First-principles data

ScYN2 (P4/nmm) by r²SCAN → unit cell volume (8 atoms) 105.4 Å³